N on O's site in BaMgO2 (Cmcm) (site 4c at 0 0.69 0.25) was studied in r2SCAN with HSE06 band edges, where its luminescence band width at 300 K for capture of a hole by the defect with charge -1 equals 0.56 eV.